compound; space group; functional; result
CsAuSe; Cmcm; HSE06; "volume of the conventional unit cell 460.9 Å³; number of atoms in the cell 12; volume per atom 38.41 Å³"
MgO₃Sn; Cmcm; TM; volume of the unit cell (Z = 4) 217.4 Å³
AsLiO₃; R3̄c; MACE-MPA-0 (machine-learned potential); unit cell volume (hexagonal axes, 30 atoms) 351.0 Å³
IrNiSi₂; Pmm2; PET-OMat-S (machine-learned potential); "unit cell volume 153.5 Å³; number of atoms in the cell 12"
N₄Ti₃Zr; Pm3̄m; PBE; "conventional cell volume 83.35 Å³; number of formula units Z 1; volume per atom 10.42 Å³"
In4AsBi3; P-43m; rev-vdW-DF2; "cell volume (Z = 1) 292.7 Å³; volume per atom 36.59 Å³"
SiP2O7; Pa-3; rVV10; "cell volume 458.8 Å³; number of formula units Z 4"
B₃PTa₈; P422; r2SCAN; "cell volume 168.9 Å³; number of atoms in the cell 12; volume per atom 14.08 Å³"
TaW2Ag; Fm-3m; PET-MAD-S 1.6 (machine-learned potential); unit cell volume (Z = 4) 266.6 Å³
In4AsPN2; P-42m; LDA; unit cell volume (8 atoms) 161.7 Å³
SrBaHf2O6; Fm-3m; PBE; "unit cell volume 578.7 Å³; number of atoms in the cell 40"
AuC₂GeMo₄; P6̄m2; PBEsol; "cell volume V 106.8 Å³; number of formula units Z 1"
CdZnSeTe; R3m; LDA; unit cell volume (hexagonal axes, 12 atoms) 324.2 Å³
Cl₄Lu₂S; Pnna; r2SCAN; "cell volume (Z = 4) 926.8 Å³; volume per atom 33.10 Å³"
K2GeClBr3; Immm; r2SCAN; "volume of the conventional unit cell 467.4 Å³; number of atoms in the cell 14"
HfN₂Zn; P3m1; HSE06; "volume of the unit cell 48.41 Å³; number of formula units Z 1"
LaMnTi2O6; Pmc21; r2SCAN; unit-cell volume (Z = 2) 228.6 Å³
H2Br3; P-1; r2SCAN+rVV10; cell volume (10 atoms) 240.3 Å³
Al₂Cu₂Pt; R3m; PBE; "volume of the conventional unit cell (hexagonal axes) 212.8 Å³; number of atoms in the cell 15; volume per atom 14.19 Å³"
CoNi2Fe2; R3m; EAM (force field); volume of the unit cell (hexagonal axes, Z = 3) 168.0 Å³
BaFe2As2; I4/mmm; r2SCAN; "cell volume V 215.2 Å³; number of atoms in the cell 10; volume per atom 21.52 Å³"
ordered Ga₀.₅In₀.₅SbTe₃; Imm2; PBEsol; "unit-cell volume 587.1 Å³; number of atoms in the cell 20; volume per atom 29.36 Å³"
FeLaO₆Ti₂; R3; r2SCAN; "unit-cell volume (hexagonal axes) 342.9 Å³; number of formula units Z 3"
Co₄GaY₄; C2/m; r2SCAN+rVV10; cell volume (18 atoms) 336.6 Å³